Within PET-OMat-S (machine-learned potential), AgSb5Sn4 in I4/mmm is found to have a unit-cell volume of 569.8 Å³ and a number of atoms in the cell of 20.
Within PET-OMat-S (machine-learned potential), LiCuIn2Te4 in I-42m is found to have a unit-cell volume (Z = 2) of 518.4 Å³.
Within r2SCAN meta-GGA, Au2In3Sn in R3m is found to have a unit-cell volume (hexagonal axes) of 432.2 Å³, a number of atoms in the cell of 18 and a volume per atom of 24.01 Å³.
Within DFT (PBE), fcc Ir is found to have a unit-cell volume (4 atoms) of 57.76 Å³.
Within r2SCAN meta-GGA, PbSi5C4Ge2 in P3m1 is found to have a unit-cell volume (Z = 1) of 177.1 Å³.
GeO5Sr3 in I4/mcm was studied in r2SCAN0, where its unit-cell volume (Z = 4) equals 524.2 Å³ and its volume per atom equals 14.56 Å³.
Bi3ScSe4Te2 in Cm was studied in rVV10, where its unit-cell volume (20 atoms) equals 617.4 Å³.
Ge3Hf3IrOs2 in Ima2 was studied in r2SCAN meta-GGA, where its unit-cell volume equals 586.1 Å³ and its number of formula units Z equals 4.
Within r2SCAN+rVV10, C14H26NiO6 in P-1 is found to have a unit-cell volume (Z = 1) of 379.8 Å³ and a volume per atom of 8.080 Å³.
Within PET-MAD-S 1.6 (machine-learned potential), Ta3WC4 in P2/m is found to have a unit-cell volume (8 atoms) of 87.10 Å³.
ArCl3Hf in P63/mmc was studied in r2SCAN+rVV10, where its unit-cell volume equals 273.9 Å³ and its number of atoms in the cell equals 10.
Within r2SCAN meta-GGA, InPaPt in P-62m is found to have a unit-cell volume (Z = 3) of 197.7 Å³.
Within MACE-MPA-0 (machine-learned potential), BeZn2CdSeTe3 in Pm is found to have a unit-cell volume of 223.8 Å³ and a number of formula units Z of 1.
Within r2SCAN+rVV10, IrNi3Te6Tl2 in P-3m1 is found to have a unit-cell volume (Z = 1) of 286.4 Å³.
Within SevenNet-0 (machine-learned potential), Co3Rh in P-6m2 is found to have a unit-cell volume of 46.99 Å³ and a number of formula units Z of 1.
GeMnTe4Tl2 in I-42m was studied in HSE06 hybrid DFT, where its unit-cell volume equals 517.0 Å³ and its number of formula units Z equals 2.
Hg4S3Se3Zn2 in P3m1 was studied in Stillinger-Weber (force field), where its unit-cell volume equals 297.0 Å³ and its number of formula units Z equals 1.
B2Be20Re in Fd-3m was studied in r2SCAN meta-GGA, where its unit-cell volume equals 1448 Å³ and its number of formula units Z equals 8.
zircon-type LuO4V in I41/amd was studied in HISS, where its unit-cell volume equals 303.8 Å³, its number of formula units Z equals 4 and its volume per atom equals 12.66 Å³.
Within r2SCAN meta-GGA, Ac3Th in P4/mmm is found to have a unit-cell volume (Z = 1) of 167.4 Å³.
Within PBE+D3(BJ), MoReS4 in P-6m2 is found to have a unit-cell volume (6 atoms) of 102.1 Å³.
AuRa3 in P6322 was studied in r2SCAN meta-GGA, where its unit-cell volume (Z = 2) equals 469.4 Å³.
LaMn2Pt3 in P6/mmm was studied in r2SCAN meta-GGA, where its unit-cell volume equals 111.2 Å³ and its number of atoms in the cell equals 6.
Al4As2NP in Amm2 was studied in r2SCAN meta-GGA, where its unit-cell volume (16 atoms) equals 297.6 Å³.